First-principles data

When monoclinic zirconium titanium selenide ZrTiSe4 (P2/m) is calculated with vdW-DF-C09, the unit-cell volume (6 atoms) is 137.4 Å³.
We ran DFT-PBEsol on cubic ZrCoNiZn intermetallic (F-43m) and found that its unit-cell volume is 214.4 Å³ and its number of formula units Z is 4.
When rhombohedral Mn2SbPSe6 (R3) is calculated with rVV10, the unit-cell volume (hexagonal axes, Z = 3) is 728.5 Å³ and the volume per atom is 24.28 Å³.
When tetragonal PbCu2SiS4 (I-42m) is calculated with DFT-r2SCAN, the unit-cell volume is 320.8 Å³ and the number of atoms in the cell is 16.